DFT results

PBEsol gives InBN2 in P3m1, #156 a cell volume (16 atoms) of 166.0 Å³ and a volume per atom of 10.38 Å³.
r²SCAN+SOC gives titanium oxide (TiO2) in P42/nmc, #137 a volume of the conventional unit cell (6 atoms) of 59.03 Å³.
r²SCAN+rVV10 predicts that LaMoS3 in Pnma has a volume of the unit cell of 396.4 Å³, a number of formula units Z of 4 and a volume per atom of 19.82 Å³.
r²SCAN+SOC predicts that Sc4ZrRh intermetallic in P4/mmm, #123 has a volume of the conventional unit cell of 132.4 Å³ and a number of atoms in the cell of 6.
r2SCAN gives TaCu63 intermetallic in Fm-3m, #225 a volume of the conventional unit cell (Z = 4) of 2962 Å³.
r2SCAN gives strontium boride (SrB6) in Pm-3m, #221 a unit cell volume (Z = 1) of 73.43 Å³ and a volume per atom of 10.49 Å³.
r2SCAN gives tantalum niobium mercury carbide (Ta6Nb2Hg3C4) in P-3m1, #164 a unit cell volume (15 atoms) of 232.7 Å³.
PBEsol predicts that Sm3InC in Pm-3m has a unit-cell volume (Z = 1) of 123.7 Å³ and a volume per atom of 24.74 Å³.